Task: estimate the GGA-PBEsol result for KPrS₂ [R3̄m] (+1.6% (0001) biaxial strain).
Answer: spin polarisation near the Fermi level 100 % and maximum site-projected spin moment 1.910 μ_B

Task: estimate the HSE result for WAgCoCu [F4̄3m].
Answer: spin polarisation near the Fermi level -26.53 %

Q: What does GGA-PBEsol give for Ni substituting for Fe (site 5 of 5) in Mn₂Fe₅Co [R3m] (5% Ni-doped) (remark: doubtful)?
A: The spin polarisation near the Fermi level is -0.21 % and the maximum site-projected spin moment is 1.875 μ_B.

Task: estimate the r²SCAN result for TaVPd₂ [P4mm].
Answer: spin polarisation near the Fermi level 30.58 % and maximum site-projected spin moment 0.723 μ_B

Q: What does HSE06+D3(BJ) give for an isolated sheet of Eu₃Bi₂S₄F₄ [I4/mmm] (1-layer-thick film)?
A: The spin polarisation near the Fermi level is 75.65 % and the maximum site-projected spin moment is 6.875 μ_B.